Calculated properties

lithium zirconium tantalum nitride LiZr$_{2}$TaN$_{4}$ (P4/mmm) / r2SCAN / net magnetization: 0.00 μB/atom
CoSF(101) surface (P2/m), F termination above S / r2SCAN / surface energy: 0.54 J m-2
ZnMnLa$_{2}$As$_{2}$Se$_{2}$ (P-4m2) / PBEsol (remark: not the ground state) / density of states within about 0.4 eV of the Fermi energy: 0.655 states/eV per atom / maximum site-projected spin moment: 3.210 μ_B / magnetocrystalline anisotropy energy (positive for an easy axis): -0.041 meV/atom / MAE density (easy axis if positive): -0.311 MJ/m³ / M$_{orb}$ for the most magnetic atomic species: 0.054 μ_B
MgGa2SnN4 (I-42m) / rev-vdW-DF2 / cell volume per atom: 12.8 Å³ per atom
Ni-Rh-Zn compound NiRhZn$_{6}$ (Fmmm) / r2SCAN / nickel 3d density of states at the Fermi energy per eV per nickel atom: 0.50 / rhodium 4d density of states at the Fermi energy per eV per rhodium atom: 0.52 / zinc 3d density of states at the Fermi energy per eV per zinc atom: 0.009
Ta-Pd compound Ta$_{3}$Pd$_{2}$ (I4/mmm), (001) plane strained biaxially by +2%, remaining dimensions unchanged / HSE06 / softest optical mode frequency at q = 0 (negative if unstable): 93.41 cm⁻¹
lanthanum tin chloride La$_{5}$Sn$_{3}$Cl (P6$_{3}$/mcm) / r2SCAN / C$_{abs}$/V of a small sphere in water (400–700 nm): 17 μm²/μm³ / C$_{abs}$/V of a small sphere in water (700–1350 nm): 5.8 μm²/μm³
La-Ag-Al compound LaAgAl (C2/m) / r2SCAN / average Bader volume of La: 24.2 Å³ / average Bader volume of Ag: 27.4 Å³ / average Bader volume of Al: 21.5 Å³
yttrium platinum germanide Y$_{3}$PtGe$_{3}$ (C2/m) / r2SCAN / average Y Bader charge: 1.62 e / average Pt Bader charge: -1.52 e / average Ge Bader charge: -1.11 e
I41md NbAs(101) on F-43m SiC(110) / r2SCAN+rVV10 (remark: this method failed a lab check: work of separation) / work per unit area to separate the interface into two free surfaces: 2.67 J m-2
zinc-blende ZnSe, Mo$_{\mathrm{i}}$ diffusion, 3+ charge state, unpaired electrons: 3 / r2SCAN (remark: this method missed its lab check) / 3D migration barrier: 1.44 eV
ZnSnF4 (C2/c) / r2SCAN + spin-orbit coupling / magnitude of the valence-band spin splitting: 0.00 meV / VB spin-splitting coefficient α: 0.00 eV Å / CB spin splitting: 0.00 meV / conduction-band spin-splitting constant α: 0.00 eV Å
Rb3CdNi2F9 (P-3m1) / r2SCAN+U / energy above the convex hull: 0.0 meV/atom / theoretical density: 4.97 g/cm3
Nb4VMo3 (Pmmm) / r2SCAN / plasma frequency: 5.28 eV / r.m.s. Fermi speed: 4.77 ×10⁵ m/s / ρ$_{0}$ × λ: 9.33 ×10⁻¹⁶ Ω m² / plasma frequency along the direction where it is lowest: 4.20 eV / largest principal value of ω$_{p}$: 6.20 eV / resistivity–mean free path product along the best axis: 7.05 ×10⁻¹⁶ Ω m²
Ta-Mo-Pt compound Ta$_{6}$MoPt (I4/mmm) / r2SCAN / formation energy: -0.27 eV/atom
AlLiP$_{2}$S$_{6}$ (C2/c), at T = 300 K / r2SCAN+rVV10 / 50% thermal conductivity accumulation frequency: 54 cm⁻¹ / 90% thermal conductivity accumulation frequency: 121 cm⁻¹
Mn-Ru-Ir compound MnRuIr$_{4}$ (Pmmm) / r2SCAN + spin-orbit coupling / magnetocrystalline anisotropy energy per unit volume: 5.15 MJ/m³ / magnetocrystalline anisotropy energy: 2.7 meV per magnetic atom
Nb-Rh-Pt compound NbRh$_{2}$Pt$_{6}$ (P4$_{2}$/mnm) / r2SCAN / density of states at the Fermi energy including spin-orbit interaction: 0.95 per eV per atom / cohesive energy with SOC: 5.70 eV/atom
K2UTcO6 (Fm-3m) / r2SCAN / calculated direct gap E$_{g}$^dir: 0.64 eV / calculated band gap with SOC: 0.46 eV
La2ZnAl (Pmm2) / r2SCAN (remark: metallic, and in good metals electrons carry most of the heat) / B/G: 1.93 / v$_{l}$: 3.50 km s⁻¹ / shear wave velocity: 1.94 km s⁻¹ / average elastic wave velocity v$_{m}$: 2.16 km s⁻¹ / T$_{Debye}$: 217 K / amorphous limit of the lattice thermal conductivity: 0.47 W m⁻¹ K⁻¹
Sc3SbTe3 (I4132) / r2SCAN+rVV10 / average Sc Bader charge: 1.65 e / average Sb Bader charge: -1.58 e / average Te Bader charge: -1.13 e
YTeCl (Pmmn) / r2SCAN+rVV10 / CB effective mass m$_{n}$* within the layers: 0.95 mₑ / DOS effective mass m$_{d}$* of the conduction band: 2.0 mₑ / N$_{C}$ (300 K): 7.1e+19 cm^-3 / CB1–CB2 separation: 0.00 eV / hole eff. mass: 0.49 mₑ / in-plane m$_{h}$*: 0.33 mₑ
Rh-Pt-Zn compound Rh$_{2}$PtZn (Cm) / r2SCAN / electronic DOS at the Fermi energy: 0.82 per eV per atom
zirconium rhodium germanide ZrRh$_{3}$Ge$_{2}$ (P6$_{3}$/mmc) / r2SCAN / modulus of rigidity: 76.1 GPa / E: 203 GPa / Poisson ratio: 0.33 / theoretical density: 9.87 g/cm3 / B: 201 GPa / A^U: 0.08
potassium thallium aluminum fluoride KTl$_{2}$AlF$_{6}$ (Fm-3m) / r2SCAN (remark: elastically unstable) / elastic constant C$_{11}$: 95.4 GPa / elastic constant C$_{12}$: 25.1 GPa / elastic constant C$_{44}$: -1.8 GPa
indium aluminum nitride InAlN$_{2}$ (I-42d), carbon dopant on a nitrogen site (CN) / r2SCAN with HSE06 band edges / PL FWHM (300 K, hole capture, initial charge -1): 0.40 eV
barium lanthanum scandium oxide BaLa$_{2}$Sc$_{2}$O$_{7}$ (P4$_{2}$/mnm), potassium dopant on a barium site (KBa) / DD-RSH-CAM (remark: further charges may be stable) / (0/-) thermodynamic transition level above the valence band edge: 1.52 eV / (0/-) thermodynamic transition level below the conduction band edge: 5.03 eV
Cu-Au-Zn-Ga compound Cu$_{5}$AuZnGa$_{2}$ (Cmc2$_{1}$) / r2SCAN / V$_{zz}$(Zn): -2.87 ×10²¹ V/m² / Zn quadrupolar asymmetry parameter η$_{Q}$: 0.38 / absolute value of the nuclear quadrupole coupling constant of zinc: 8.46 MHz / highest-frequency Zn NQR line: 2.47 MHz
CaIrGa3 (I4mm) / r2SCAN / incompressibility: 82 GPa
V-Mn-Rh compound V$_{5}$Mn$_{4}$Rh (P4/mmm) / r2SCAN + spin-orbit coupling / orbital moment per Rh atom (M ∥ a): 0.027 μ_B
C$_{9}$H$_{7}$Cl$_{2}$NO (P-1) / r2SCAN+rVV10 / energy above the convex hull: 233 meV/atom / E$_{coh}$: 5.02 eV/atom / theoretical density: 1.69 g/cm3
Sr$_{4}$GeP$_{4}$ (P4$_{2}$/nmc) / r2SCAN+rVV10 / B/G: 1.65 / v$_{l}$: 5.02 km s⁻¹ / shear wave velocity: 2.91 km s⁻¹ / average elastic wave velocity v$_{m}$: 3.23 km s⁻¹ / T$_{Debye}$: 320 K / amorphous limit of the lattice thermal conductivity: 0.67 W m⁻¹ K⁻¹